First-principles data

DFT-PBEsol gives Ca2HgO3 [R-3m] a lowest Γ-point phonon frequency excluding acoustic modes (imaginary reported as negative) of 97.02 1/cm.
HISS predicts that GeSi$_3$C$_3$Sn [Amm2] has a lowest Γ-point phonon frequency excluding acoustic modes (imaginary reported as negative) of 100.8 1/cm.
r2SCAN+rVV10 predicts that C$_{26}$H$_{40}$O$_2$ [P$\bar{1}$] has a formation energy from the elements of -0.17 eV atom⁻¹.
DFT-r2SCAN gives Ga$_2$CuIr$_2$FeTi$_2$ [P$\bar{4}$m2] a modulus of rigidity of 62.1 GPa, a Young's modulus E of 168 GPa, a Poisson's ratio (μ) of 0.35, a calculated density of 11.1 g/cm^3, a bulk modulus (K) of 189 GPa and a universal anisotropic index of 2.9.
r2SCAN+SOC predicts that conduction electrons in SiB$_3$ [Imma] has a (S²σ/τ)_max at T = 300 K of 9.0 ×10¹⁰ W/(m K² s), a (S²σ/τ)_max at T = 600 K of 21 ×10¹⁰ W/(m K² s) and a (S²σ/τ)_max at T = 900 K of 31 ×10¹⁰ W/(m K² s).
DFT-PBEsol gives Al$_4$Pd$_5$Zn [P4/mmm] (on the lattice of MgPd5Al4) an electronic DOS in a window of about ±0.2 eV centered on the Fermi energy of 0.346 states/eV per atom.
SevenNet-l3i5 (machine-learned potential) gives ZnAuNi$_2$ [I$\bar{4}$m2] a V/N of 13.5 Å^3/atom.
DFT-HSE06 predicts that Cs$_3$TeO$_4$Cl [P$\bar{4}$3m] has a computed E$_{gap}$ of 4.91 eV.
r2SCAN+rVV10 gives Zr$_5$P$_2$Te$_4$ [R$\bar{3}$m] a zirconium 4d occupation number per atom of 3.2, an occupied Zr 4d band center relative to the Fermi level of -2.84 eV, a phosphorus 3p occupation number per atom of 3.7, an occupied P 3p band center relative to the Fermi level of -4.16 eV, a tellurium 5s occupation number per atom of 1.7 and an occupied Te 5s band center relative to the Fermi level of -11.68 eV.
r2SCAN+U gives Al$_2$MnAsO$_8$ [Cmmm] a square root of the per-axis mean-square displacement (MSD) of Mn at 0 K of 0.034 Å, a square root of the per-axis mean-square displacement (MSD) of Al at 0 K of 0.043 Å, a square root of the per-axis mean-square displacement (MSD) of As at 0 K of 0.031 Å and a square root of the per-axis mean-square displacement (MSD) of O at 0 K of 0.049 Å.
r2SCAN+rVV10 predicts that SnTe$_2$ [I$\bar{4}$2d] has a formation energy relative to the convex hull of 64 meV/atom, a cohesive energy per atom of 2.96 eV atom⁻¹, a calculated density of 5.51 g/cm^3 and a formation energy E$_f$ calculated with spin–orbit coupling (SOC) of -0.132 eV atom⁻¹.
r2SCAN+U predicts that RaMnS$_2$O$_8$ [C2/m] has a closest S–O contact distance of 1.45 Å, a closest Mn–O contact distance of 2.11 Å and a closest Ra–O contact distance of 2.83 Å.
r2SCAN with HSE06 band edges gives the O vacancy in langasite-type SnGa$_5$La$_3$O$_{14}$ (site 6g at 0.08 0.23 0.76, in the growth that favours it most) (remark: further charges may be stable; By its imaginary polar vibration the perfect crystal would distort at 0 K, and these numbers are for the undistorted form) a defect formation energy E^f for a mid-gap Fermi level of 0.72 eV.
DFT-r2SCAN gives AlIrMnTa [F$\bar{4}$3m] (at 300 K) a median free path of the heat carriers of 110 nm, a median v$_g$ of heat-carrying phonons of 2.9 km s⁻¹ and a τ$_{median}$ of heat-conducting phonons of 36 ps.
r2SCAN+SOC predicts that PdFe [P4/nmm] has an orbital contribution to the Pd magnetic moment with spins oriented along the a axis of 0.031 Bohr magnetons.
r2SCAN with HSE06 band edges gives diamond (111) with a VIr overlayer (remark: this method failed its lab check) an E$_c$ − E$_F$ at the interface of 3.91 eV and an E$_F$ − E$_v$ at the interface of 1.39 eV.